1. V4C [No. 141]: r2SCAN+rVV10 adhesion energy per unit area on Mg(0001) calculated with r2SCAN+rVV10 2.86 J/m^2, wetting ratio W_ad/2γ with Mg(0001) (r²SCAN+rVV10) 2.018